Calculations on ScRh (space group R-3m) with DFT-PBEsol yield a unit cell volume (hexagonal axes) of 97.15 Å³ and a number of atoms in the cell of 6.

Calculations on CO2 (space group Pa-3) with r2SCAN+D4 yield a volume of the conventional unit cell of 166.6 Å³ and a number of formula units Z of 4.

Calculations on ReSTe (space group P-6m2) with PBE+D3(BJ) yield a volume of the conventional unit cell (6 atoms) of 120.2 Å³.

Calculations on Ni3Zn (space group Pm-3m) with r2SCAN+rVV10 yield a unit-cell volume (4 atoms) of 43.79 Å³.

Calculations on ordered ScMnSi0.5Ge0.5 (space group Pmn21) with DFT (r2SCAN) (remark: not the ground state) yield a volume of the conventional unit cell of 206.4 Å³ and a number of atoms in the cell of 12.

With MACE-MPA-0 (machine-learned potential), we obtain for HfZr4CN4 (space group R3m) a unit cell volume (hexagonal axes) of 368.3 Å³ and a number of atoms in the cell of 30.

Calculations on MgRuNiAl (space group F-43m) with LAK yield a unit cell volume (Z = 4) of 216.5 Å³ and a volume per atom of 13.53 Å³.

Calculations on Sr8IrPd2 (space group C2/m) with r2SCAN+rVV10 yield a cell volume of 911.2 Å³ and a number of atoms in the cell of 22.